First-principles data

r2SCAN meta-GGA predicts that MgFeRh2 [P4/mmm] has a CIELAB lightness L* of 83, an a* of -2, a CIELAB b* (+ yellow, − blue) of 3 and a C* of 3.

r2SCAN meta-GGA predicts that Sr₃Mg₆In₅ [Immm, no. 71] has a CIELAB lightness L* of 86, an a* of 0.00, a CIELAB b* (+ yellow, − blue) of 2 and a C* of 2.

r2SCAN meta-GGA gives Cu₁₁P₃ [Amm2, no. 38] a CIELAB lightness L* of 79, an a* of -1, a CIELAB b* (+ yellow, − blue) of 1 and a C* of 2.

r2SCAN meta-GGA gives Hf₆RuZn [I4/mmm, no. 139] a CIELAB lightness L* of 80, an a* of 1, a CIELAB b* (+ yellow, − blue) of 4 and a C* of 4.

r2SCAN meta-GGA gives TiVMo₄ [C2/m, no. 12] a CIELAB lightness L* of 82, an a* of -1, a CIELAB b* (+ yellow, − blue) of 1 and a C* of 1.

r2SCAN+rVV10 gives La2PtSe [P63/mmc] a CIELAB lightness L* of 55, an a* of 9, a CIELAB b* (+ yellow, − blue) of -4 and a C* of 10.

r2SCAN meta-GGA predicts that LaMg3Ir [P21/m] has a CIELAB lightness L* of 82, an a* of -1, a CIELAB b* (+ yellow, − blue) of 3 and a C* of 3.

r2SCAN meta-GGA gives HfNbRh6 [P4/mmm] a CIELAB lightness L* of 83, an a* of -4, a CIELAB b* (+ yellow, − blue) of 4 and a C* of 5.

r2SCAN meta-GGA gives TiRuSi [Ima2, no. 46] a CIELAB lightness L* of 80, an a* of 0.00, a CIELAB b* (+ yellow, − blue) of 0.00 and a C* of 1.

r2SCAN meta-GGA predicts that ordered LaGa₂.₅Al₁.₅ [Ibam, no. 72] has a CIELAB lightness L* of 83, an a* of 1, a CIELAB b* (+ yellow, − blue) of -1 and a C* of 1.

r2SCAN meta-GGA gives Ba₆MgAg₅ [Cmmm, no. 65] a CIELAB lightness L* of 66, an a* of -5, a CIELAB b* (+ yellow, − blue) of -19 and a C* of 19.

r2SCAN meta-GGA predicts that LaPdAuAl₂ [P4/nmm, no. 129] has a CIELAB lightness L* of 80, an a* of 1, a CIELAB b* (+ yellow, − blue) of 2 and a C* of 3.

r2SCAN meta-GGA predicts that CaCoB₄ [Pbam, no. 55] has a CIELAB lightness L* of 73, an a* of -1, a CIELAB b* (+ yellow, − blue) of 3 and a C* of 4.

r2SCAN meta-GGA gives CuAuF₄ [I4/mcm, no. 140] a CIELAB lightness L* of 37, an a* of 9, a CIELAB b* (+ yellow, − blue) of 20 and a C* of 22.

r2SCAN meta-GGA predicts that ThNi [Pnma] has a CIELAB lightness L* of 82, an a* of 1, a CIELAB b* (+ yellow, − blue) of 2 and a C* of 2.

r2SCAN meta-GGA predicts that Ba₈PdAu₂N [Cmmm, no. 65] has a CIELAB lightness L* of 71, an a* of 3, a CIELAB b* (+ yellow, − blue) of 14 and a C* of 14.